DFT results

## CrFe₂Ru in #123
r²SCAN results
volume of the conventional unit cell (Z = 1): 51.16 Å³

## DyAuGe in #186
r²SCAN results
unit cell volume (Z = 2): 124.3 Å³

## C₁₃H₁₈N₂O in #4
r²SCAN+rVV10 results
unit cell volume (68 atoms): 578.7 Å³

## Ni2B in I4/mcm
SevenNet-l3i5 (machine-learned potential) results
unit cell volume (12 atoms): 105.0 Å³

## RbCaCl3 in P4/mbm
r²SCAN results
unit cell volume (Z = 2): 301.9 Å³

## TiMo₇ in #229
EAM (force field) results
cell volume V (Z = 2): 252.8 Å³

## ErFeB4 in Pbam
r²SCAN results
unit-cell volume: 224.6 Å³
number of atoms in the cell: 24

## w-InN
PBE+SOC results
cell volume V: 65.90 Å³
number of formula units Z: 2

## CuFeO₃ in #148
r²SCAN+U results
unit cell volume (hexagonal axes): 292.8 Å³
number of atoms in the cell: 30
volume per atom: 9.760 Å³

## PbNb2CCl2 in P-3m1
GGA-PBEsol results
volume of the unit cell (12 atoms): 234.0 Å³
volume per atom: 19.50 Å³

## Rh2WO6 in P321
r²SCAN+U results
unit cell volume: 287.6 Å³
number of atoms in the cell: 27

## ordered In₀.₇₅Ga₀.₂₅Sb₀.₂₅P₀.₂₅As₀.₅ in #8
GGA-PBEsol results
unit cell volume (16 atoms): 440.2 Å³